Simulation summary

formula & space group & case & method & ε(+2/+1) − E$_v$ [eV] & E$_c$ − ε(+2/+1) [eV] & ε(+1/0) − E$_v$ [eV] & donor ionization energy (+1/0) [eV] & acceptor ionization energy (0/−1) [eV] & E$_c$ − ε(0/−1) [eV] \\
\hline
BeGeN$_2$ & Pna2$_1$ & chromium-for-germanium substitution & HSE06 & 0.03 & 5.00 & 0.73 & 4.30 & 3.06 & 1.96 \\